Computed values

compound	space group	theory	result
Sr6Ge	P-62m, No. 189	DFT (r2SCAN)	unit cell volume 329.1 Å³; number of formula units Z 1
KSr2AcTe4	P2/m, No. 10	r2SCAN+rVV10	unit cell volume (Z = 1) 306.0 Å³
SiCO4	P21, No. 4	DFT-PBEsol	unit cell volume 118.7 Å³; number of formula units Z 2
GaAlP2	P3m1, No. 156	MACE-MPA-0 (machine-learned potential)	unit cell volume 83.76 Å³; number of atoms in the cell 4